DFT results

Calculations on ReCl2F6 (Pc) with r2SCAN+rVV10 yield a saturation magnetization of 0.073 T.
Calculations on C4H18Cl3GdN6O8 (No. 15) with r2SCAN+rVV10 yield a saturation magnetization of 0.20 T.
Calculations on Fe2RhAu (No. 123) with r2SCAN yield a saturation magnetization of 1.50 T and a spin polarization ratio at the Fermi level of -56 %.
With r2SCAN+U, we obtain for K3Mn4F12 (No. 229) a saturation magnetization of 0.80 T and a spin polarization ratio at the Fermi level of 100 %.